Calculated properties

[TM] Au₆In₅ [C2/m, no. 12], uniaxial strain ∥ [100]: -4.5% (remark: doubtful: it relaxed to a cell whose proportions differ from the given one's by over 8%): theoretical band gap = 0.0 eV
[HSE] ZrHfSe2Te2 [P2/m], -1.5% uniaxial strain along [100] (remark: doubtful: so small a gap may close between the k-points): theoretical band gap = 0.0 eV
[GGA-PBEsol] YTc₄Si₂ [Cmmm, no. 65]: theoretical band gap = 0.0 eV
[HSE] Sr₄Au₄As₃P [Imm2, no. 44], (001) biaxial strain, ε_∥ = -1.5%, ε_⊥ = 0: theoretical band gap = 0.7 eV
[HSE] HfTiSi₂O₈ [I4̄m2, no. 119], in the unit cell of HfSnSi₂O₈: theoretical band gap = 4.0 eV
[HSE] K₂InPu₃O₁₂ [C2, no. 5]: theoretical band gap = 2.2 eV
[HSE] Ag₂Al₂TeSe₃ [C2, no. 5]: theoretical band gap = 2.2 eV
[HSE] TlIrF₆ [R3̄, no. 148]: theoretical band gap = 1.6 eV